First-principles data

Compound; Symmetry; Functional; Calculated Eg [eV]
RhPuH3; Pm-3m; hybrid DFT (HSE06); 0.00